Simulation summary

## Ta₄NiCu₃Al₄ (space group Amm2), at 10 GPa
DFT (r2SCAN) results
theoretical bandgap energy: 0.00 eV

## TiO₂(112) (I4₁/amd)/trigonal CaSb₂O₆(101̄2)
r²SCAN+rVV10 results
work of separation: 1.13 J/m2
minimum distance across the interface d_min: 1.80 Å
interfacial dipole: -0.120 eV

## V₃Ga (space group P4/mmm)
DFT (r2SCAN) results
remark: metallic, and in good metals electrons carry most of the heat
ratio of bulk modulus to shear modulus: 1.53
longitudinal sound velocity v_L: 6.05 km s⁻¹
shear-wave speed c_s: 3.58 km s⁻¹
Debye sound velocity v_D: 3.96 km s⁻¹
T_D: 491 K
minimum lattice thermal conductivity: 1.3 W/(m·K)
experiment: V3Ga (Pm-3n): Debye temperature 310 K (0 K, calorimetric, argon-quenched from 1250 °C)

## SrAu₂GeSe₄ (space group I222)
r²SCAN + spin-orbit coupling results
remark: The undoped crystal's own electrons and holes change the coefficient by 10 μV/K or more up to 10¹⁸ per cm³ at 900 K, and the second set's often at heavier doping and lower temperature too. Those values hang on the gap, and on giving electrons and holes the same relaxation time. r2SCAN usually makes a gap too narrow. HSE06 gives these bands a gap of 1.11 eV
Seebeck coefficient S_a of the undoped material at 600 K: -422 μV K⁻¹
Seebeck coefficient S_a of the undoped material at 900 K: -293 μV K⁻¹
intrinsic b-axis thermopower at 600 K: -89 μV K⁻¹
intrinsic b-axis thermopower at 900 K: -59 μV K⁻¹
Seebeck coefficient S_c of the undoped material at 600 K: 234 μV K⁻¹
Seebeck coefficient S_c of the undoped material at 900 K: 175 μV K⁻¹

## La₁.₇₅Gd₀.₂₅CuO₄ (space group I4/mmm), randomly mixed alloy
DFT (r2SCAN) results
ΔE_f: -2.87 eV per atom

## Yb₂MgOsO₆ (space group R3̄)
DFT (r2SCAN) results
energy above the convex hull: 50 meV per atom
crystal binding energy relative to isolated atoms: 5.71 eV per atom
calculated density: 9.39 g cm⁻³
E_form (SOC): -2.636 eV per atom

## HfGeO4 (space group Cmmm), +1% biaxial strain in the (001) plane
DD-r²SCANH results
theoretical E_g (direct): 4.150 eV

## Ba₂V(BO₃)₂ (space group C2/m)
r²SCAN+U results
average phonon frequency of the Ba atoms: 108 cm^-1
average phonon frequency of the V atoms: 243 cm^-1
average phonon frequency of the B atoms: 884 cm^-1
average phonon frequency of the O atoms: 453 cm^-1

## Sc₂O₂Te (space group I4/mmm)
r²SCAN + spin-orbit coupling results
spin splitting of the valence band: 0.00 meV
α (VB spin splitting): 0.00 eV Å
spin-splitting energy ΔE (CB): 0.00 meV
linear spin-splitting coefficient of the conduction band: 0.00 eV Å

## Ga₂GeV₁₂S₂₄ (space group Imm2)
DFT (r2SCAN) results
elastic tensor component C11: 137 GPa
elastic tensor component C12: 29.2 GPa
elastic tensor component C13: 41.4 GPa
elastic tensor component C22: 148 GPa
elastic tensor component C23: 46.5 GPa
elastic tensor component C33: 127 GPa

## Ga₇S₁₀ (space group R32), holes
r²SCAN + spin-orbit coupling results
remark: The holes are so heavy that they may hop rather than move in bands, which the calculation assumes
S at carrier concentration 1e+18 cm⁻³ and T = 300 K: 715 μV K⁻¹
S at carrier concentration 1e+19 cm⁻³ and T = 300 K: 516 μV K⁻¹
S at carrier concentration 1e+20 cm⁻³ and T = 300 K: 316 μV K⁻¹
S at carrier concentration 1e+21 cm⁻³ and T = 300 K: 104 μV K⁻¹

## P42/mnm MgF2(110) on Pnma YF3(010)
r²SCAN+rVV10 with HSE06 band edges results
valence band discontinuity ΔE_v (positive if higher in MgF₂): 0.118 eV
conduction band discontinuity ΔE_c (positive if higher in MgF₂): -0.565 eV

## C₁₀H₈N₆ (space group P2₁/c)
r²SCAN+rVV10 results
energy above the convex hull: 273 meV per atom
crystal binding energy relative to isolated atoms: 5.10 eV per atom
calculated density: 1.54 g cm⁻³

## TlAg₂GaF₆ (space group R3̄)
DFT (r2SCAN) results
energy above the convex hull: 26 meV per atom
crystal binding energy relative to isolated atoms: 3.63 eV per atom
calculated density: 6.49 g cm⁻³
E_form (SOC): -2.014 eV per atom

## ReBe2 (space group P63/mmc), (10-10) surface, ending in half a plane of Be over 2 Be and Re2Be
DFT (r2SCAN) results
E_surf: 3.14 J/m2

## Pb2U3Se8 (space group C2/m)
r²SCAN+rVV10 results
D(E_F): 0.39 per eV per atom

## orthorhombic TiGe₂(010)/monoclinic ZrS₃(001)
r²SCAN+rVV10 results
minimum distance across the interface d_min: 2.27 Å
interfacial dipole: -0.179 eV

## LiY₂MnS₅ (space group Cmc2₁)
DFT (r2SCAN) results
density-of-states mass of conduction electrons: 0.80 mₑ
N_C (300 K): 1.8e+19 cm⁻³
separation between the lowest conduction band and the next one of the same spin: 0.68 eV
effective mass of holes: 2.4 mₑ
hole DOS mass m_dh: 3.2 mₑ
effective density of states in the valence band at 300 K: 1.4e+20 cm⁻³

## HgCd₃Se₄ (space group Pmn2₁), Se vacancy, site 2a at 0 0.83 0.13
r²SCAN+rVV10 with HSE06 band edges results
remark: further charges may be stable
(+2/0) transition level above the valence band: 0.57 eV
(+2/0) transition level below the conduction band: 0.57 eV

## Hf₂FePtBi₂ (space group I4̄2d)
DFT (r2SCAN) results
occupation n_5d per Hf atom: 3.0
VBM-referenced center of mass of the occupied Hf 5d partial DOS: -2.28 eV
occupation n_3d per Fe atom: 7.2
VBM-referenced center of mass of the occupied Fe 3d partial DOS: -0.95 eV
occupation n_5d per Pt atom: 8.9
VBM-referenced center of mass of the occupied Pt 5d partial DOS: -4.23 eV

## FrSbO(OH)₄ (space group P1̄)
r²SCAN + spin-orbit coupling results
spin splitting of the valence band: 0.00 meV
α (VB spin splitting): 0.00 eV Å
spin-splitting energy ΔE (CB): 0.00 meV
linear spin-splitting coefficient of the conduction band: 0.00 eV Å

## BiRuO₅ (space group C2/c)
r²SCAN+rVV10 results
ΔE_f: -0.93 eV per atom

## Lu₂Mn₃NiSi₄ (space group C222)
hybrid DFT (HSE06) results
theoretical bandgap energy: 0.00 eV

## SrGe₂Br₆ (space group C2/m)
optB88-vdW results
m_h* (harmonic average over directions): 1.179 mₑ

## massicot (PbO)
r²SCAN+rVV10 results
spontaneous polarization: 0.0 μC/cm²

## PdSeO₃ (space group P2₁/m), at 300 K
r²SCAN+rVV10 results
lattice thermal conductivity: 8.5 W/(m·K)
phonon thermal conductivity of the isotopically pure crystal: 8.7 W/(m·K)
κ_lat (grain size 100 nm): 5.8 W/(m·K)
lattice contribution to the thermal diffusivity: 4.1 mm²/s
volumetric heat capacity at constant volume: 2.07 MJ/(m³ K)
heat-capacity-weighted mean anharmonic linewidth relative to frequency (%): 0.90

## Zr₅Se₄ (space group I4/m)
DFT (r2SCAN) results
transport spin polarisation P_t (negative for minority spin): 0.00 %
smallest unscreened plasma frequency for any polarisation direction: 2.43 eV
ω_p (maximum over directions): 2.43 eV
resistivity–mean free path product: 24.6 10⁻¹⁶ Ω m²
ρλ figure of merit along the optimum axis: 22.7 10⁻¹⁶ Ω m²
ρ_0λ along the worst transport axis: 25.7 10⁻¹⁶ Ω m²

## beta-TiCu₃
DFT (r2SCAN) results
rms displacement u_rms of Ti along [100] at T = 298 K: 0.072 Å
root mean square displacement (RMSD) of Ti along the crystallographic b axis at 298 K: 0.076 Å
square root of the c-axis mean-square displacement (MSD) of Ti at 298 K: 0.078 Å
rms displacement u_rms of Cu along [100] at T = 298 K: 0.076 Å
root mean square displacement (RMSD) of Cu along the crystallographic b axis at 298 K: 0.086 Å
square root of the c-axis mean-square displacement (MSD) of Cu at 298 K: 0.077 Å

## TiVO₄ (space group Pnc2)
DFT (r2SCAN) results
near-Fermi-level density of states (DOS, window half-width ≈ 0.4 eV): 0.248 states/eV per atom
electron spin polarization in an energy window around E_F: 99.72 %
maximum zone-centre vibrational frequency of the computational cell: 752.2 cm^-1
maximum local spin moment: 0.875 μB

## AgPdTe₂ (space group Pmma)
DFT (r2SCAN) results
d_NN(Pd–Te): 2.77 Å
Ag–Ag nearest-neighbor distance: 2.90 Å

## NaNdTe₂ (space group R3̄m)
r²SCAN+rVV10 results
remark: 4f levels left out
energy above the convex hull: 0.0 meV per atom
calculated density: 5.34 g cm⁻³
E_form (SOC): -1.565 eV per atom

## C₄H₆K₂MoO₁₁ (space group P2₁)
r²SCAN+U+rVV10 results
occupation n_2p per C atom: 2.2
VBM-referenced center of mass of the occupied C 2p partial DOS: -5.70 eV
occupation n_2p per O atom: 4.6
VBM-referenced center of mass of the occupied O 2p partial DOS: -3.65 eV